First-principles data

Task: estimate the HSE06 hybrid DFT result for Y₂Sr₂O₅ (P4/mmm).
Answer: volume of the unit cell (9 atoms) 151.3 Å³

Task: estimate the r2SCAN+rVV10 result for RbK2ZnCl5 (I4/mcm).
Answer: volume of the unit cell (Z = 4) 980.3 Å³

Q: What does r2SCAN meta-GGA give for Mo₃Ti₂Si₃ (Ibam)?
A: The volume of the unit cell (32 atoms) is 464.0 Å³.

Q: What does HISS give for Nb₅C₂N₃ (P6̄m2)?
A: The volume of the unit cell is 108.2 Å³ and the number of atoms in the cell is 10.

Task: estimate the r2SCAN meta-GGA result for rock-salt TaC.
Answer: volume of the unit cell (Z = 4) 88.88 Å³

Q: What does HSE06 hybrid DFT give for Cs24Cr7MoO28 (P1)?
A: The volume of the unit cell (60 atoms) is 1432 Å³ and the volume per atom is 23.87 Å³.

Q: What does PET-OMat-S (machine-learned potential) give for MnLa₃Br₃ (Pm3̄m) (remark: not the ground state)?
A: The volume of the unit cell (7 atoms) is 223.4 Å³.

Q: What does rVV10 give for delafossite AlAgO₂ (R3̄m)?
A: The volume of the unit cell (hexagonal axes, Z = 3) is 137.8 Å³.

Q: What does GFN1-xTB (tight binding) give for SnGeSi₄ (P3m1)?
A: The volume of the unit cell (Z = 2) is 285.6 Å³ and the volume per atom is 23.80 Å³.

Q: What does r2SCAN meta-GGA give for AlV₆Ge (Amm2)?
A: The volume of the unit cell (Z = 2) is 216.0 Å³.

Q: What does r2SCAN meta-GGA give for Ga₃AlPt₂Sr₂Si₂ (C2)?
A: The volume of the unit cell is 394.3 Å³ and the number of formula units Z is 2.

Q: What does DFT (PBEsol) give for Mn5Si3 (P63/mcm)?
A: The volume of the unit cell is 174.0 Å³ and the number of formula units Z is 2.

Task: estimate the DFT-LDA result for Sb4S3Te3 (C2/m).
Answer: volume of the unit cell 540.5 Å³, number of formula units Z 2 and volume per atom 27.03 Å³

Task: estimate the DFT (PBE) result for ScGdS₃ (Pnma).
Answer: volume of the unit cell 433.8 Å³ and number of formula units Z 4

Task: estimate the r2SCAN meta-GGA result for Nb₂YbNa₂O₇ (Imm2).
Answer: volume of the unit cell 314.2 Å³ and number of formula units Z 2

Q: What does r2SCAN meta-GGA give for LaNb4O6 (P4/mmm)?
A: The volume of the unit cell is 139.8 Å³, the number of formula units Z is 1 and the volume per atom is 12.71 Å³.

Q: What does HSE06+D3(BJ) give for TeOCl₂ (Pca2₁) (remark: doubtful: it relaxed to a cell whose proportions differ from the given one's by over 8%)?
A: The volume of the unit cell is 352.7 Å³ and the number of atoms in the cell is 16.

Task: estimate the rev-vdW-DF2 result for pyrite-type FeTe₂.
Answer: volume of the unit cell (Z = 4) 244.5 Å³

Task: estimate the r2SCAN meta-GGA result for CdLi₂SiSe₂Te₂ (Fmm2).
Answer: volume of the unit cell 867.4 Å³ and number of atoms in the cell 32

Task: estimate the DFT (PBEsol) result for Pb₇STe₆ (R3̄m).
Answer: volume of the unit cell (hexagonal axes) 1352 Å³ and number of atoms in the cell 42

Q: What does DFT-LDA give for GaAl2PAs2 (Imm2)?
A: The volume of the unit cell is 258.9 Å³ and the number of formula units Z is 2.

Task: estimate the r2SCAN meta-GGA result for TcMgSr₂O₆ (Fm3̄m).
Answer: volume of the unit cell 486.0 Å³ and number of formula units Z 4

Q: What does r2SCAN meta-GGA give for CuNb₃ (P4/nmm)?
A: The volume of the unit cell (8 atoms) is 132.3 Å³.

Task: estimate the r2SCAN meta-GGA result for SnVNi₂ (I4/mmm).
Answer: volume of the unit cell 256.5 Å³ and number of atoms in the cell 16